Simulation summary

Within N12, a (10-10) slab of Cd1 Pb3 S2 Se2 in R-3m (slab thickness = 6.0 Å) (remark: doubtful: it includes the strain energy of another functional's geometry) is found to have a surface energy of 0.28 J/m².